RbTlGeOS2 (space group C2/m) | r2SCAN+rVV10 | hole effective mass along b 0.35 m0 | mh* (11° from a*) 3.3 m0 | mh at 11° to [001] 8.0 m0